First-principles data

Q: What does r2SCAN give for InAs3O9 (space group Cc) (remark: signs depend on the cell's orientation)?
A: The second-order nonlinear coefficient d32 is 2.04 pm/V, the second-order nonlinear coefficient d33 is -1.68 pm/V, the second-order nonlinear coefficient d11 is 0.97 pm/V, the second-order nonlinear coefficient d31 is -0.76 pm/V, the second-order nonlinear coefficient d13 is -0.45 pm/V and the second-order nonlinear coefficient d12 is -0.19 pm/V.